Simulation summary

Crystal; Symmetry; Case; Theory; Remark; Result
Y4NiZn3; P4/mmm; -; r2SCAN; -; "states at the Fermi level per eV per atom of its element (Y 4d) 1.01; states at the Fermi level per eV per atom of its element (Ni 3d) 0.37; states at the Fermi level per eV per atom of its element (Zn 3d) 0.019"
Os; P63/mmc; -; r2SCAN; -; "permittivity at 633 nm (ε1) 11; permittivity at 633 nm (ε2) 10"
ekanite (Ca2ThSi8O20); -; lanthanum substituting for calcium; r2SCAN with HSE06 band edges; further charges may be stable; "unpaired electrons (charge +1) 0.00; unpaired electrons (charge 0) 1"
Mg3Zr12Ti; P4/mmm; -; r2SCAN; -; formation energy 0.05 eV/atom
fergusonite ErNbO4; -; at T = 600 K; r2SCAN; -; "lattice thermal conductivity 2.8 W/(m K); isotopically pure lattice thermal conductivity 2.8 W/(m K); lattice thermal conductivity in 100 nm grains 2.4 W/(m K); lattice thermal diffusivity 0.89 mm²/s; isochoric heat capacity 3.18 MJ/(m³ K); heat capacity weighted anharmonic linewidth percent of frequency 5.2"
Hf3Fe2In; P4/mmm; -; r2SCAN; -; "states at the Fermi level per eV per atom of its element (Hf 5d) 0.57; states at the Fermi level per eV per atom of its element (Fe 3d) 0.53; states at the Fermi level per eV per atom of its element (In 5s) 0.016; states at the Fermi level per eV per atom of its element (In 5p) 0.20"
Y4Se2S; R-3m; -; r2SCAN+rVV10; -; "reflectance (450 nm) 32 %; reflectance (550 nm) 39 %; reflectance (633 nm) 50 %; reflectance (650 nm) 51 %"
EuSnSbO6; P312; at T = 600 K; r2SCAN; -; "lattice thermal conductivity 4.5 W/(m K); isotopically pure lattice thermal conductivity 4.5 W/(m K); lattice thermal conductivity in 100 nm grains 3.6 W/(m K); lattice thermal diffusivity 1.6 mm²/s; isochoric heat capacity 2.84 MJ/(m³ K); heat capacity weighted anharmonic linewidth percent of frequency 2.2"
FeRh2In; P4/mmm; -; PET-OMat-S (machine-learned potential); -; formation energy -0.21 eV/atom
Na3Cl; P4/mmm; -; r2SCAN+rVV10; -; "unscreened plasma energy of free electrons 3.93 eV; least unscreened plasma energy over polarisations 1.43 eV; lowest plasmon 3.56 eV; interband onset 0.73 eV; width of clear window above plasmon 4.89 eV; plasmonic quality −ε1/ε2 at 633 nm 0.61"
Na3RhCl6; P-31c; electron carriers; r2SCAN + SOC; The electrons are so heavy that they may hop rather than move in bands, which the calculation assumes; "Seebeck coefficient at 600 K (doping 1e+18 per cm³) -765 μV/K; Seebeck coefficient at 600 K (doping 1e+19 per cm³) -567 μV/K; Seebeck coefficient at 600 K (doping 1e+20 per cm³) -368 μV/K; Seebeck coefficient at 600 K (doping 1e+21 per cm³) -170 μV/K"
CrMn2GeN; I4/mcm; -; r2SCAN; -; "log moment slope with log volume 0.94; hydrostatic bulk modulus 99.4 GPa"
Co6AlGaSi4; P6/mmm; -; PET-OMat-S (machine-learned potential); -; bulk modulus 164 GPa
Ca2Mn9O13; P-1; -; r2SCAN+U; -; "elastic constant (C44) 62.7 GPa; elastic constant (C55) 50.0 GPa; elastic constant (C66) 42.2 GPa; elastic constant (C14) 0.9 GPa; elastic constant (C15) 8.1 GPa; elastic constant (C16) -21.5 GPa"
Cs2LiNiI6; P-3m1; -; HSE06; -; sizes of the largest moments within atomic spheres (Ni) 1.45 μB
La2Fe12P7; Pm; -; r2SCAN; -; formation energy -0.50 eV/atom
ZnRh2Se4; Fd-3m; fluorine substituting for selenium; r2SCAN with HSE06 band edges; further charges may be stable; "unpaired electrons (charge +1) 0.00; unpaired electrons (charge 0) 1"
TiPd7Pb2; I4/mmm; -; r2SCAN; -; net magnetic moment 0.00 μB/atom
Im-3 CoSb3(110) on C2/m Ga4GeO8(001); -; -; r2SCAN+rVV10; -; shortest distance across 1.97 Å
Pt3In8Ga; Pm-3m; -; r2SCAN; -; "mean Bader basin volume (Pt) 25.8 Å³; mean Bader basin volume (In) 21.1 Å³; mean Bader basin volume (Ga) 21.6 Å³"
BaTiGeO5; C2/c; -; r2SCAN; -; "nearest neighbours (Ge–O) 1.76 Å; nearest neighbours (Ti–O) 1.88 Å; nearest neighbours (Ba–O) 2.62 Å"
HfTa(AsO4)3; R3c; -; r2SCAN; -; "hole mass (in the ab plane) 7.6 m_e; hole mass (along c) 6.1 m_e"
Sc3As2; Pnma; -; r2SCAN; the magnetic order is undecided; "largest atomic moment 0.17 μB; magnetisation 0.10 T; size of the spin polarisation at Fermi level 5 %; lead of parallel spins over the best other order 3 meV per magnetic atom"
Sr2GaAlS5; Cmc21; -; r2SCAN; -; "largest Pockels coefficient 1.38 pm/V; largest n3r 16.9 pm/V; largest n3r over the permittivity along the field 1.26 pm/V"